First-principles data

Ba₂NbO₇Ta [Cm] / r²SCAN / unit-cell volume (22 atoms): 449.8 Å³
ordered In₀.₅Ga₀.₅P₀.₅As₀.₅ [Pm] / GGA-PBEsol / unit-cell volume: 191.1 Å³ / number of atoms in the cell: 8
SnS2O6 [Pa-3] / MACE-MPA-0 (machine-learned potential) / unit-cell volume: 559.8 Å³ / number of formula units Z: 4
manganese orthotellurate [R3̄] / r2SCAN+rVV10 / unit-cell volume (hexagonal axes): 714.6 Å³ / number of atoms in the cell: 60
F₅OV₂ [P3₂] / PBE+U / unit-cell volume: 330.7 Å³ / number of formula units Z: 3
BP [R3m] / HSE06+D3 / unit-cell volume (hexagonal axes, Z = 15): 337.8 Å³ / volume per atom: 11.26 Å³
K₄S₆SiTi [Cm] / r²SCAN / unit-cell volume: 675.6 Å³ / number of atoms in the cell: 24
PdNi2 [P-3m1] / SevenNet-l3i5 (machine-learned potential) / unit-cell volume (Z = 1): 38.01 Å³ / volume per atom: 12.67 Å³
Mo₄Ti [I4/m] / PET-OMat-S (machine-learned potential) / unit-cell volume (Z = 2): 157.6 Å³ / volume per atom: 15.76 Å³
AlBrTe [P2₁/c] / r2SCAN+rVV10 / unit-cell volume (12 atoms): 387.1 Å³
O₁₂Te₃TiTl₂ [C2] / r²SCAN / unit-cell volume: 518.8 Å³ / number of atoms in the cell: 36
SnV2Br6 [P2/m] / r²SCAN / unit-cell volume: 552.4 Å³ / number of atoms in the cell: 18
RuTa₃ [P4/mmm] / r2SCAN+SOC / unit-cell volume: 67.18 Å³ / number of formula units Z: 1
Sb₄Y₅ [Cmce] / r²SCAN / unit-cell volume: 1022 Å³ / number of atoms in the cell: 36
Bi₂FeO₆Ru [R3] / PET-OMat-S (machine-learned potential) / unit-cell volume (hexagonal axes): 397.1 Å³ / number of formula units Z: 3
Cu₂IrNi [Pmm2] / r2SCAN+rVV10 / unit-cell volume (4 atoms): 47.99 Å³
MnO₇RuS [P1̄] / r2SCAN+U+rVV10 / unit-cell volume (20 atoms): 276.0 Å³
AuGaO₂ [P6₃/mmc] / r²SCAN / unit-cell volume: 96.24 Å³ / number of atoms in the cell: 8
magnesium indium selenide [R3̄m] / r²SCAN / unit-cell volume (hexagonal axes): 586.5 Å³ / number of formula units Z: 3 / volume per atom: 27.93 Å³
Co₂NbP₂Ta [Pmn2₁] / GGA-PBEsol / unit-cell volume: 148.6 Å³ / number of formula units Z: 2
PbSe₂Sn₃Te₂ [I4/mmm] / PBE+SOC / unit-cell volume: 494.4 Å³ / number of atoms in the cell: 16 / volume per atom: 30.90 Å³
BiLiSSe [R3m] / GGA-PBEsol / unit-cell volume (hexagonal axes): 264.8 Å³ / number of formula units Z: 3
Pd₃V [P4/mmm] / HSE / unit-cell volume (Z = 1): 57.30 Å³
WC-type niobium nitride / PBEsol+SOC / unit-cell volume: 21.68 Å³ / number of atoms in the cell: 2
Ga2Al2SiO8 [C2/m] / GGA-PBEsol / unit-cell volume: 264.1 Å³ / number of atoms in the cell: 26 / volume per atom: 10.16 Å³
Cs2SrCdCl6 [Fm-3m] / GGA-PBEsol / unit-cell volume (40 atoms): 1261 Å³
Cu₇Lu₂₄O₄₈V [P1] / r2SCAN+U / unit-cell volume: 979.2 Å³ / number of atoms in the cell: 80
ordered Zn₀.₅Cd₀.₅S [Pm] / Stillinger-Weber (force field) / unit-cell volume (16 atoms): 354.8 Å³
CdS₂Sn [P6₃mc] / SevenNet-l3i5 (machine-learned potential) / unit-cell volume (Z = 2): 218.2 Å³ / volume per atom: 27.27 Å³
Ge₃Sn [P6₃mc] / GGA-PBE / unit-cell volume: 215.2 Å³ / number of formula units Z: 2
AlSi₁₂C₁₂NH [P3m1] / r2SCAN+rVV10 / unit-cell volume: 556.2 Å³ / number of formula units Z: 2 / volume per atom: 10.30 Å³
SeSnTeZn [P4/mmm] / PET-MAD-S 1.6 (machine-learned potential) / unit-cell volume: 101.8 Å³ / number of atoms in the cell: 4